First-principles data

Zr4Zn3AgIn4 (Imm2) by PBEsol => cell volume V 461.7 Å³, number of atoms in the cell 24, volume per atom 19.24 Å³